Simulation summary

DFT (PBEsol) gives the Ni-Cu compound NiCu2 (Fm-3m, No. 225) a unit cell volume of 156.9 Å³, a number of atoms in the cell of 12 and a volume per atom of 13.07 Å³.
DFT-LDA predicts that the aluminum sulfide Al2S3 (C2/m, No. 12) has a unit cell volume (Z = 4) of 368.3 Å³.
DFT (PBEsol) gives AuAg2In (I-4m2) a unit cell volume (Z = 2) of 142.1 Å³ and a volume per atom of 17.76 Å³.
HSE06 hybrid DFT predicts that the Ti-Pt compound Ti3Pt5 (P4/mmm, No. 123) has a unit cell volume (8 atoms) of 123.8 Å³ and a volume per atom of 15.48 Å³.
PET-OMAD-S (machine-learned potential) gives Ca2AgY (P4mm) a unit cell volume of 122.8 Å³ and a number of atoms in the cell of 4.
PET-MAD-S 1.6+D3(BJ) (machine-learned potential) gives Ga4TeSe2S (P3m1, No. 156) a unit cell volume (8 atoms) of 199.4 Å³.
DFT (PBE) predicts that TaMoC2 (P-6m2) has a unit cell volume (Z = 1) of 50.51 Å³.
r²SCAN+rVV10 predicts that the lithium cadmium aluminum telluride LiCdAlTe3 (C2221, No. 20) has a unit cell volume of 749.0 Å³ and a number of formula units Z of 4.
MACE-MPA-0 (machine-learned potential) predicts that HfZrCu2 (P4mm) has a unit cell volume (4 atoms) of 68.55 Å³ and a volume per atom of 17.14 Å³.
SevenNet-l3i5 (machine-learned potential) predicts that B2 CsCl has a unit cell volume (Z = 1) of 75.01 Å³.
r2SCAN meta-GGA predicts that the Ag-Au-Bi compound Ag4Au4Bi (I4/mmm, No. 139) has a unit cell volume of 337.3 Å³, a number of atoms in the cell of 18 and a volume per atom of 18.74 Å³.
DFT (PBEsol) gives Cu2InAlO4 (P-3m1) a unit cell volume (8 atoms) of 94.09 Å³.